MgRbI3 in Pnma by r²SCAN+rVV10 -> cell volume V 740.4 Å³, number of formula units Z 4, volume per atom 37.02 Å³
Ni5Co5Fe2 in C2/m by EAM (force field) -> cell volume V (24 atoms) 266.6 Å³
CuSr2LiN2 in C2/m by r²SCAN+rVV10 -> cell volume V 230.9 Å³, number of formula units Z 2, volume per atom 19.24 Å³
Au3In in P4/mmm by PET-OMAD-S (machine-learned potential) -> cell volume V (4 atoms) 72.93 Å³
Ga8Ag6Pd2SrBa3 in Fmm2 by PET-MAD-S 1.6 (machine-learned potential) -> cell volume V 1801 Å³, number of atoms in the cell 80, volume per atom 22.51 Å³
CaMnGe in P4/nmm by r²SCAN+rVV10 -> cell volume V (Z = 2) 126.5 Å³
(NH4)2SnCl6 in Fm-3m by r²SCAN+rVV10 -> cell volume V 976.5 Å³, number of atoms in the cell 68
TaGe2 in P6_222 by r²SCAN -> cell volume V (9 atoms) 144.3 Å³